We ran r²SCAN on tetragonal AlMn5Ti4 (space group P4/mmm) and found that its cohesive energy per atom is 4.02 eV per atom, its DOS at the Fermi level is 0.80 per eV per atom, its unrenormalised electronic heat capacity coefficient is 18.9 mJ/(mol K²) and its D_calc is 5.90 g cm⁻³.

When orthorhombic AlAuSc (space group Pnma) is calculated with r²SCAN, the cohesive energy per atom is 4.50 eV per atom, the DOS at the Fermi level is 0.52 per eV per atom, the unrenormalised electronic heat capacity coefficient is 3.69 mJ/(mol K²), the D_calc is 8.06 g cm⁻³ and the heat of formation with spin-orbit effects included is -0.861 eV per atom.

When monoclinic AuCeKTe3 (space group P21/m) is calculated with r²SCAN+rVV10, the cohesive energy per atom is 3.83 eV per atom, the DOS at the Fermi level is 0.55 per eV per atom, the unrenormalised electronic heat capacity coefficient is 7.74 mJ/(mol K²), the D_calc is 6.23 g cm⁻³ and the heat of formation with spin-orbit effects included is -1.067 eV per atom.

We ran r²SCAN+rVV10 on orthorhombic UYbPo4 (space group Imm2) and found that its cohesive energy per atom is 3.86 eV per atom, its DOS at the Fermi level is 0.91 per eV per atom, its unrenormalised electronic heat capacity coefficient is 12.90 mJ/(mol K²) and its D_calc is 10.36 g cm⁻³.